DFT results

Ra2H2Te (I4/mmm, No. 139); r²SCAN shifted to the HSE06 gap + SOC; computed energy difference ΔE (absorption onset minus band gap) 0.20 eV; absorption threshold for vertical transitions at α = 10 μm⁻¹ 3.51 eV; direct absorption coefficient at 589 nm 0.00 per μm; ideal solar cell efficiency for a 0.5 μm thick absorber with direct absorption only 11.1 %
BaInAl (C2/m); r2SCAN meta-GGA; Ba 5d PDOS at EF (states/eV/Ba atom) 0.12; In 5s PDOS at EF (states/eV/In atom) 0.031; In 5p PDOS at EF (states/eV/In atom) 0.099; Al 3p PDOS at EF (states/eV/Al atom) 0.11
ordered Cd0.375Zn0.625Se (Pmm2, No. 25), neutral Zn-on-Cd antisite defect (site 2 of 3), 32-site supercell, all Δμ = 0 relative to the elemental phases; DFT (PBEsol); defect formation enthalpy ΔHf -0.2 eV
beta-Al12Mg17; r2SCAN meta-GGA; modulus of rigidity 27.1 GPa; elastic modulus 69.6 GPa; Poisson's ratio ν 0.29; mass density 2.14 g/cc; bulk modulus −V(∂P/∂V) 54.3 GPa; universal anisotropic index 0.35 [experiment: Young's modulus = 75.8 GPa (β, precipitate in AZ 61 alloy, 4 mN peak load, nanoindentation)]
Au2SrBa4O8 (I4/mmm, No. 139); DFT (PBEsol); formation energy per atom -2.0 eV per atom
CoCr2B2 (Immm, No. 71); r2SCAN meta-GGA; Re(ε) at 633 nm 0.14; imaginary dielectric function ε2(633 nm) 32
CuPdYLa (Amm2, No. 38); MACE-MPA-0 (machine-learned potential); volume 24 Å^3/atom
beta-Si3N4 (P63/m), Zn on Si's site; HSE06 hybrid DFT (remark: further charges may be stable); emission FWHM at 300 K for electron capture in charge state -1 0.68 eV
Y4N3 (R-3m, No. 166), (01-111)-oriented surface, Y-terminated, with N beneath; r²SCAN+rVV10; work function 2.6 eV
fluorite-type nickel disilicide; r2SCAN meta-GGA; formation energy per atom -0.4 eV per atom [experiment: formation enthalpy = -87 kJ/mol]
Cs2C2 (cesium acetylide) (P-62m, No. 189); diffusion Monte Carlo on cohesion (with LDA's fixed nodes); E_coh (DMC) 4.02 eV per atom
UB2O6 (C2/c); r²SCAN+rVV10; 1D u_rms(U) at 298 K 0.079 angstrom; 1D u_rms(B) at 298 K 0.096 angstrom; 1D u_rms(O) at 298 K 0.117 angstrom
C10H4O2S2 (P21/c, No. 14); r²SCAN+rVV10; per-atom electron population of the occupied C(2p) states 2.7; centre of gravity of the occupied C 2p states with respect to the top of the valence band -4.70 eV; per-atom electron population of the occupied H(1s) states 0.7; centre of gravity of the occupied H 1s states with respect to the top of the valence band -6.05 eV; per-atom electron population of the occupied O(2p) states 4.6; centre of gravity of the occupied O 2p states with respect to the top of the valence band -3.07 eV
AuMgO2 (Cmmm, No. 65), mobile electrons; HSE06 + SOC; S (900 K, doping 1e+18 cm⁻³) 150 μV/K; S (900 K, doping 1e+19 cm⁻³) 128 μV/K; S (900 K, doping 1e+20 cm⁻³) -170 μV/K; S (900 K, doping 1e+21 cm⁻³) -216 μV/K
In2Ni2Ba (C2/m, No. 12); r2SCAN meta-GGA; (ρλ)_max (worst transport axis) 24.0 ×10⁻¹⁶ Ω m²
B6C (R-3m), at 600 K; r2SCAN meta-GGA; lattice contribution to the thermal conductivity along a within one grain of size 100 nm 31 W/(m·K); lattice thermal conductivity along the b axis within a single 100 nm grain 31 W/(m·K); intragranular κ_lat along the c axis (grain size 100 nm) 19 W/(m·K)
Mg3Sb2 (magnesium antimonide) (P-3m1, No. 164); r²SCAN+rVV10; 1D u_rms(Mg) at 0 K 0.067 angstrom; 1D u_rms(Sb) at 0 K 0.042 angstrom
PdSrSi (P21/c, No. 14); r2SCAN meta-GGA; absorptive part of the interband relative permittivity at 0.5 eV 29; absorptive part of the interband relative permittivity at 0.75 eV 35; absorptive part of the interband relative permittivity at 1 eV 30; absorptive part of the interband relative permittivity at 1.25 eV 26; absorptive part of the interband relative permittivity at 1.5 eV 21; absorptive part of the interband relative permittivity at 2 eV 15
NaLi2Np3S6 (C2/m); r2SCAN meta-GGA; effective hole mass parallel to b 0.42 m_0; effective mass of holes at an angle of 18° to [101] 1.7 m_0; effective mass of holes at an angle of 23° to [10−1] 34 m_0
MgZnGeO4 (Cm); AM05 (remark: doubtful); hole effective mass (harmonic mean over directions) 1.688 m_0
Zn4CdSe4S (Imm2, No. 44), Li atom occupying a Zn lattice site, crystallographic site 4d, (x, y, z) = (0, 0.4, 0.02); r²SCAN with HSE06 band edges; (0/-) CTL above the VBM 0.07 eV; (0/-) CTL below the CBM 2.23 eV
CoMoNb6 (I4/mmm, No. 139); r²SCAN + SOC; magnetic polarization J (spin only) 0.06 T
Dy4B6O15 (C2/c, No. 15), absolute temperature 600 K; r2SCAN meta-GGA; lattice contribution to the thermal conductivity 2.7 W/(m·K); lattice thermal conductivity without isotope scattering 2.7 W/(m·K); lattice thermal conductivity at a crystallite size of 100 nm 2.4 W/(m·K); phonon thermal diffusivity 0.73 mm²/s; isochoric heat capacity Cv 3.66 MJ/(m³ K); anharmonic linewidth/frequency (heat-capacity-weighted, %) 3.3
Ga2Mn3TiC2 (P3m1, No. 156); r²SCAN + SOC; magnetic polarization J (spin only) 0.38 T